Calculated properties

Ta2BS (P63/mmc) by r²SCAN => elastic constant (C11) 352 GPa, elastic constant (C12) 100 GPa, elastic constant (C13) 137 GPa, elastic constant (C33) 361 GPa, elastic constant (C44) 150 GPa
trigonal Rb₃Fe₂Cl₉ (P3̄m1) by r2SCAN+U+rVV10 => elastic constant (C11) 49.8 GPa, elastic constant (C12) 16.7 GPa, elastic constant (C13) 11.8 GPa, elastic constant (C33) 45.0 GPa, elastic constant (C44) 11.3 GPa, elastic constant (C14) 2.9 GPa
Ti2VO3(PO4) (P1) by r2SCAN+U => elastic constant (C24) 24.7 GPa, elastic constant (C25) 1.7 GPa, elastic constant (C26) 26.9 GPa, elastic constant (C34) 25.0 GPa, elastic constant (C35) 17.4 GPa, elastic constant (C36) -11.9 GPa
monoclinic K₂Pd(CN)₄ (P2₁/c) by r²SCAN => elastic constant (C11) 17.6 GPa, elastic constant (C12) 15.8 GPa, elastic constant (C13) 10.3 GPa, elastic constant (C22) 38.5 GPa, elastic constant (C23) 14.9 GPa, elastic constant (C33) 17.2 GPa
monoclinic Na₃NpO₄(OH)₂·6H₂O (C2/c) by r2SCAN+rVV10 => elastic constant (C11) 54.1 GPa, elastic constant (C12) 21.6 GPa, elastic constant (C13) 24.6 GPa, elastic constant (C22) 59.9 GPa, elastic constant (C23) 31.1 GPa, elastic constant (C33) 64.8 GPa
ScPd5Sb (P4/mmm) by r²SCAN => elastic constant (C11) 201 GPa, elastic constant (C12) 110 GPa, elastic constant (C13) 129 GPa, elastic constant (C33) 196 GPa, elastic constant (C44) 77.0 GPa, elastic constant (C66) 61.1 GPa
tetragonal VRh₄Zn₂Ga (P4/mmm) by r²SCAN => elastic constant (C11) 339 GPa, elastic constant (C12) 131 GPa, elastic constant (C13) 189 GPa, elastic constant (C33) 282 GPa, elastic constant (C44) 103 GPa, elastic constant (C66) 75.6 GPa
BiNiCrO5 (P-1) by r2SCAN+U => elastic constant (C44) 39.9 GPa, elastic constant (C55) 51.2 GPa, elastic constant (C66) 38.0 GPa, elastic constant (C14) 4.1 GPa, elastic constant (C15) -1.2 GPa, elastic constant (C16) 9.7 GPa
monoclinic Ni₂PdAsTe (P2₁/m) by r²SCAN => elastic constant (C44) 23.2 GPa, elastic constant (C55) 28.0 GPa, elastic constant (C66) 40.7 GPa, elastic constant (C15) -1.8 GPa, elastic constant (C25) 15.7 GPa, elastic constant (C35) 11.8 GPa
Zn2(HPO3)2·5H2O (P-1) by r²SCAN => elastic constant (C11) 45.1 GPa, elastic constant (C12) 15.3 GPa, elastic constant (C13) 15.3 GPa, elastic constant (C22) 41.6 GPa, elastic constant (C23) 20.9 GPa, elastic constant (C33) 65.3 GPa
YPTeSe3 (P-1) by r2SCAN+rVV10 => elastic constant (C11) 70.5 GPa, elastic constant (C12) 20.0 GPa, elastic constant (C13) 17.1 GPa, elastic constant (C22) 59.2 GPa, elastic constant (C23) 11.0 GPa, elastic constant (C33) 29.6 GPa
triclinic PdAu₂F₆ (P1̄) by r2SCAN+rVV10 => elastic constant (C45) -5.8 GPa, elastic constant (C46) -6.8 GPa, elastic constant (C56) 2.7 GPa